First-principles data

[AM05] CuAu-ordered AlGaN₂ [P4̄m2, #115], at 2.5 GPa: calculated direct band gap = 2.912 eV